* cadmium zinc selenide (CdZn3Se4) in #115: r2SCAN+rVV10 root-mean-square displacement of Cd along one axis at 0 K 0.046 Å, root-mean-square displacement of Zn along one axis at 0 K 0.049 Å, root-mean-square displacement of Se along one axis at 0 K 0.043 Å
* non-crystalline P7Si15Ta26W52: r²SCAN (remark: a learned potential made the glass) specific heat capacity in the harmonic approximation at 100 K 0.104 J/(g K), specific heat capacity in the harmonic approximation at 150 K 0.129 J/(g K), specific heat capacity in the harmonic approximation at 200 K 0.142 J/(g K), specific heat capacity in the harmonic approximation at 250 K 0.150 J/(g K), specific heat capacity in the harmonic approximation at 300 K 0.155 J/(g K), specific heat capacity in the harmonic approximation at 400 K 0.160 J/(g K)
* C10H16F6N10O2Si in #2: r2SCAN+rVV10 enthalpy of formation -0.77 eV per atom
* sodium cadmium tin sulfide (Na2CdSnS4) in #82: r2SCAN+rVV10 (remark: has imaginary modes) largest imaginary phonon frequency -13 cm⁻¹, maximum phonon wavenumber 382 cm⁻¹, highest Γ-point LO phonon wavenumber 382 cm⁻¹